First-principles data

Crystal, Space group, Functional, Result
NeHg2SbF6, P-1, r2SCAN+rVV10, unit cell volume (10 atoms) 174.5 Å³; volume per atom 17.45 Å³
CaMg5N2Bi2, I4/mmm, DFT-LDA, unit-cell volume (Z = 2) 345.2 Å³; volume per atom 17.26 Å³
PAsTe3, P21/m, DFT (r2SCAN), volume of the unit cell 291.3 Å³; number of formula units Z 2
RuSi2, Fm-3m, r2SCAN+rVV10, unit cell volume 179.1 Å³; number of atoms in the cell 12